Calculated properties

Calculations on α-MnSO4 with r²SCAN+U yield a volume of the unit cell (Z = 4) of 291.4 Å³ and a volume per atom of 12.14 Å³. With r2SCAN meta-GGA, we obtain for BiAgGe2O6 [C2/c] a cell volume (40 atoms) of 575.6 Å³. Calculations on thorium arsenide (ThAs) [Fm-3m] with r²SCAN+rVV10 yield a unit-cell volume of 215.2 Å³ and a number of atoms in the cell of 8. Calculations on palladium silicide (Pd3Si) [Pnma] with r²SCAN0 yield a unit cell volume (16 atoms) of 228.5 Å³.